Formula, Method, Remark, Result
WSi2(110)/1L antimonene contact, r²SCAN+rVV10, the sheet didn't stay whole, unrelaxed work of adhesion 1.773 J/m2; interlayer distance 2.599 angstrom; contact work function 4.275 eV
TiN(100)/1L PbI2 contact, r²SCAN+rVV10, -, unrelaxed work of adhesion 0.375 J/m2; interlayer distance 3.27 angstrom; contact work function 2.84 eV; vacuum level (VL) shift due to the added sheet 0.622 eV
Hf(10-10)/1L SnSe2 contact, r²SCAN+rVV10, the sheet didn't stay whole, unrelaxed work of adhesion 6.79 J/m2; interlayer distance 1.45 angstrom; contact work function 3.93 eV; vacuum level (VL) shift due to the added sheet 1.75 eV
Re(0001)/1L SnS contact, r²SCAN+rVV10, the sheet didn't stay whole, unrelaxed work of adhesion 3.346 J/m2; interlayer distance 2.569 angstrom; contact work function 5.114 eV; vacuum level (VL) shift due to the added sheet -0.384 eV
Co(0001)/1L HfSe2 contact, r²SCAN+rVV10, -, unrelaxed work of adhesion 1.043 J/m2; interlayer distance 2.318 angstrom; contact work function 5.106 eV; vacuum level (VL) shift due to the added sheet -0.307 eV
monolayer WSe2 on Zn(0001), r²SCAN+rVV10, -, unrelaxed work of adhesion 0.417 J/m2; interlayer distance 3.30 angstrom; contact work function 4.29 eV; vacuum level (VL) shift due to the added sheet -0.0303 eV
monolayer SnO on Mo(110), r²SCAN+rVV10, -, unrelaxed work of adhesion 1.755 J/m2; interlayer distance 2.573 angstrom; contact work function 4.678 eV; vacuum level (VL) shift due to the added sheet -0.688 eV
ZrTe2/1L SnS contact, r²SCAN+rVV10, -, unrelaxed work of adhesion 0.315 J/m2; interlayer distance 3.324 angstrom; contact work function 5.019 eV; vacuum level (VL) shift due to the added sheet -0.223 eV
Ga(010)/1L Sb2Te3 contact, r²SCAN+rVV10, -, unrelaxed work of adhesion 0.663 J/m2; interlayer distance 2.46 angstrom; contact work function 4.88 eV; vacuum level (VL) shift due to the added sheet -0.474 eV
As(0001)/1L PdS2 contact, r²SCAN+rVV10, -, unrelaxed work of adhesion 0.287 J/m2; interlayer distance 3.05 angstrom; contact work function 4.55 eV; vacuum level (VL) shift due to the added sheet -0.0124 eV
As(0001)/1L ZrSe2 contact, r²SCAN+rVV10, -, unrelaxed work of adhesion 0.391 J/m2; interlayer distance 2.742 angstrom; contact work function 4.543 eV; vacuum level (VL) shift due to the added sheet 0.591 eV
monolayer MoTe2 on Pb(111), r²SCAN+rVV10, -, unrelaxed work of adhesion 0.416 J/m2; interlayer distance 3.46 angstrom; contact work function 3.91 eV; vacuum level (VL) shift due to the added sheet 0.292 eV
monolayer WSe2 on Ru(10-11), r²SCAN+rVV10, -, unrelaxed work of adhesion 1.30 J/m2; interlayer distance 2.30 angstrom; contact work function 5.04 eV; vacuum level (VL) shift due to the added sheet -0.713 eV
Ti(10-10)/1L Bi2Te3 contact, r²SCAN+rVV10, the sheet didn't stay whole, unrelaxed work of adhesion 4.447 J/m2; interlayer distance 1.559 angstrom; contact work function 3.957 eV; vacuum level (VL) shift due to the added sheet 0.641 eV
TiS2/1L ZrSe2 contact, r²SCAN+rVV10, -, unrelaxed work of adhesion 0.254 J/m2; interlayer distance 3.29 angstrom; contact work function 6.01 eV; vacuum level (VL) shift due to the added sheet -0.131 eV
TiN(110)/1L GeSe contact, r²SCAN+rVV10, the sheet didn't stay whole, unrelaxed work of adhesion 2.97 J/m2; contact work function 3.06 eV; vacuum level (VL) shift due to the added sheet 1.18 eV
monolayer HfSe2 on Ru(10-11), r²SCAN+rVV10, the sheet didn't stay whole, unrelaxed work of adhesion 2.20 J/m2; interlayer distance 2.04 angstrom; contact work function 4.99 eV; vacuum level (VL) shift due to the added sheet -0.0715 eV
NbC(100)/1L MoSe2 contact, r²SCAN+rVV10, -, unrelaxed work of adhesion 0.591 J/m2; interlayer distance 3.11 angstrom; contact work function 3.73 eV; vacuum level (VL) shift due to the added sheet 0.398 eV
monolayer WSSe (S side down) on Td-MoTe2, r²SCAN+rVV10, -, unrelaxed work of adhesion 0.271 J/m2; interlayer distance 3.43 angstrom; contact work function 4.64 eV; vacuum level (VL) shift due to the added sheet -0.596 eV
HfN(100)/1L PtS2 contact, r²SCAN+rVV10, the sheet didn't stay whole, unrelaxed work of adhesion 2.662 J/m2; interlayer distance 2.543 angstrom; contact work function 2.253 eV; vacuum level (VL) shift due to the added sheet 2.926 eV
Sn(101)/1L SnS contact, r²SCAN+rVV10, -, unrelaxed work of adhesion 0.475 J/m2; interlayer distance 3.07 angstrom; contact work function 4.20 eV; vacuum level (VL) shift due to the added sheet -0.173 eV
TaN(110)/1L ZrS3 contact, r²SCAN+rVV10, the sheet didn't stay whole, unrelaxed work of adhesion 7.007 J/m2; interlayer distance 2.448 angstrom; contact work function 4.342 eV; vacuum level (VL) shift due to the added sheet 0.196 eV
W(110)/1L arsenene contact, r²SCAN+rVV10, the sheet didn't stay whole, unrelaxed work of adhesion 2.69 J/m2; interlayer distance 2.32 angstrom; contact work function 5.05 eV; vacuum level (VL) shift due to the added sheet -0.467 eV
TiSe2/1L ZrSe2 contact, r²SCAN+rVV10, -, unrelaxed work of adhesion 0.253 J/m2; interlayer distance 3.37 angstrom; contact work function 5.51 eV; vacuum level (VL) shift due to the added sheet -0.0131 eV